{"compound": "Ga2La3Ni3", "space_group": "Cmcm, No. 63", "method": "r2SCAN", "magnetisation [T]": 0.021, "spin polarisation at Fermi level [%]": 12}
{"compound": "DyLi3Sb2", "space_group": "P-3m1, No. 164", "system": "Mg substitutional on Li (Mg_Li), 2d site at (1/3, 2/3, 0.15), at the chemical potential limit minimizing the defect formation energy", "method": "r²SCAN with HSE06 band edges", "formation energy with Fermi level in mid gap [eV]": 0.37}